At the DFT-r2SCAN level, CaHo₂S₄ (calcium holmium sulfide) (Pnma, orthorhombic) (remark: 4f levels left out) shows a hull distance of 0.0 meV per atom and a theoretical density of 5.05 g cm⁻³. When CaHo2S4 (Pnma) is measured, the density is 5.1 g/cm³ (orthorhombic).
According to r2SCAN+rVV10, LiAgI2Br6 (P-1) has a hull distance of 56 meV per atom, a crystal binding energy relative to isolated atoms of 2.07 eV/atom, a theoretical density of 4.57 g cm⁻³ and a formation energy with SOC of -0.418 eV/atom.